Computed values

- ThOSe (thorium oxyselenide) in No. 129: PBEsol unit cell volume 111.6 Å³, number of formula units Z 2
- B3 lithium chloride: PBE unit cell volume (8 atoms) 168.3 Å³, volume per atom 21.04 Å³
- BaSmMn2O6 in P4/mmm: r2SCAN unit cell volume 116.0 Å³, number of formula units Z 1
- Co3Ni2Pt in No. 123: MACE-MPA-0 (machine-learned potential) unit cell volume (Z = 1) 71.62 Å³
- AlSr2SbO6 in No. 225: r2SCAN unit cell volume (40 atoms) 469.2 Å³
- RhZn5Ti2 in No. 139: PBEsol unit cell volume (Z = 2) 227.0 Å³
- ZrHfCaBaO6 in No. 47: PBEsol unit cell volume 140.6 Å³, number of formula units Z 1
- Al6Sr4O12Te in No. 217: r2SCAN unit cell volume (46 atoms) 828.9 Å³
- Ga6Y2Cs in No. 191: PBE unit cell volume 227.1 Å³, number of formula units Z 1
- CuSeO3 (copper selenite) in No. 129: r2SCAN+rVV10 unit cell volume (Z = 2) 143.5 Å³
- Sn3PtTe8 in P-3m1: rVV10 unit cell volume 371.3 Å³, number of atoms in the cell 12
- Ag2LaSrP2 in No. 164: LDA unit cell volume 129.5 Å³, number of formula units Z 1